As measured, Ti0.75Zr0.25 (alloy, α (hcp), P63/mmc) has a band gap of 0 eV (a metal, no gap). Within PBEsol+DMFT at 600 K with a fixed double counting, paramagnetic, ZrTi3 (P63/mmc) is found to have a DMFT-calculated electronic gap of the paramagnet of 0.0 eV, a DFT+DMFT mass enhancement factor of 1.18, a DMFT electronic specific heat coefficient per formula unit of 13.8 mJ/(mol K²), a largest instantaneous local magnetic moment along one axis from DMFT of 1.67 μ_B and a DMFT long-time local moment along one axis in the paramagnetic state, maximum over sites of 0.16 μ_B. CuGaSeTe (I212121) (+1.6% biaxial strain in the (100) plane) was studied in DFT (PBEsol), where its volume equals 24.4 Å3/atom. Within r²SCAN + SOC, electrons in 15R-ZnS is found to have a thermopower at 900 K for a doping level of 1e+19 cm⁻³ of -241 μV K⁻¹ and a thermopower at 900 K for a doping level of 1e+20 cm⁻³ of -87 μV K⁻¹. A random alloy of Lu<sub>x</sub>Sc<sub>1−x</sub>VO<sub>4</sub> (x = 0.25) (I4<sub>1</sub>/amd) was studied in HSE06 hybrid DFT, where its calculated fundamental gap including spin–orbit effects equals 4.23 eV and its calculated band-gap bowing equals 0.09 eV. Zn<sub>2</sub>VIO<sub>7</sub> (Pc) was studied in r2SCAN meta-GGA (remark: signs depend on the cell's orientation), where its nonlinear optical coefficient d<sub>32</sub> equals 3.57 pm/V, its nonlinear optical coefficient d<sub>11</sub> equals 1.63 pm/V, its nonlinear optical coefficient d<sub>12</sub> equals -1.38 pm/V, its nonlinear optical coefficient d<sub>13</sub> equals 1.26 pm/V, its nonlinear optical coefficient d<sub>31</sub> equals 0.76 pm/V and its nonlinear optical coefficient d<sub>33</sub> equals 0.23 pm/V. Y<sub>3</sub>Zr<sub>3</sub>NbN<sub>8</sub> (R-3m) was studied in r2SCAN meta-GGA, where its nitrogen 2p occupation number per atom equals 4.1 and its N 2p-band center vs. E<sub>F</sub> (occupied states) equals -4.05 eV. SrAuAs (P-6m2) (+2.4% biaxial strain in the (0001) plane, other dimensions held) was studied in DFT-LDA, where its electronic density of states near the Fermi level (within about 0.2 eV) equals 0.215 states/eV per atom, its mean Fermi velocity ⟨v<sub>F</sub>⟩ equals 3.747 10⁵ m/s, its elastic strain energy equals 18.01 meV per atom and its mean in-plane stress σ<sub>∥</sub> (positive = tensile) equals 4.846 GPa. Within r²SCAN+U, Tl2Mn(H2P2O7)2·2H2O (P-1) is found to have a paramagnetic Curie temperature θ<sub>p</sub> of -0.28 K. Within r²SCAN+U, Fe<sub>2</sub>Ti<sub>2</sub>O<sub>7</sub> (C2/m) is found to have an elastic shear modulus of 51.1 GPa, an elastic modulus of 138 GPa, a Poisson's ratio of 0.35, a density of 3.92 g/cm³, a modulus of hydrostatic compression of 151 GPa and an elastic anisotropy (universal index) of 0.58. In the lab, unstrained BeS (F-43m) shows a band gap of 5.5 eV. zincblende BeS (F-43m) (-1.5% biaxial strain in the (110) plane) was studied in HSE06 hybrid DFT, where its calculated E<sub>g</sub> equals 3.97 eV. Cs<sub>2</sub>Ni<sub>2</sub>PaS<sub>4</sub> (C2/m) was studied in r2SCAN meta-GGA, where its max. atomic-sphere spin moment m<sub>s</sub> equals 0.35 μ_B. Within r²SCAN+rVV10, Cs<sub>3</sub>HoTm<sub>2</sub>Se<sub>6</sub> (C2/m) is found to have a formation energy per atom of -2.03 eV/atom. Within r²SCAN+rVV10 shifted to the HSE06 gap, Cs<sub>3</sub>AcO<sub>3</sub> (Imma) is found to have a zero-frequency electronic refractive index of 1.89, an optical dielectric constant of 3.56, a n(589 nm) of 1.94, a static electronic birefringence of 0.023, a birefringence at a wavelength of 589 nm of 0.025 and a photon energy hν at the 1 per micron onset of direct absorption of 3.64 eV. The 119Sn Mössbauer spectrum of AgSn<sub>2</sub>SbTe<sub>4</sub> (P2/m) was studied in r²SCAN+rVV10, where its average Mössbauer isomer shift (IS) referenced to CaSnO<sub>3</sub> or SnO<sub>2</sub> equals 3.29 mm/s. Measurements on PbI2 (P-3m1) find a = 4.59 Å (CdI2 type (C6)) and a density of 6.16 g/cm³ (2H). Within r²SCAN+rVV10, 2H-PbI<sub>2</sub> (P-3m1) is found to have a unit cell dimension a of 4.568 angstrom, a c lattice constant of 7.066 angstrom, a density of 5.996 g/cm³ and an average nearest-neighbor distance ⟨d<sub>NN</sub>⟩ of 3.240 angstrom. Within DFT (PBEsol), W<sub>3</sub>Cu (Immm) is found to have a volume of 14.8 Å3/atom.